Computed values

Calculations on holes in the valence band of chalcopyrite CuInS$_2$ with r²SCAN + spin-orbit coupling (remark: The undoped crystal's own electrons and holes change the coefficient by 10 μV/K or more up to 10¹⁹ per cm³ at 600 K and up to 10²⁰ at 900 K, and the second set's often at heavier doping and lower temperature too. Those values, of which some even have their sign reversed, hang on the gap, and on giving electrons and holes the same relaxation time. r2SCAN usually makes a gap too narrow. HSE06 gives these bands a gap of 1.19 eV) yield a highest power factor over relaxation time (300 K) of 17 ×10¹⁰ W/(m K² s), a highest power factor over relaxation time (600 K) of 44 ×10¹⁰ W/(m K² s) and a highest power factor over relaxation time (900 K) of 66 ×10¹⁰ W/(m K² s).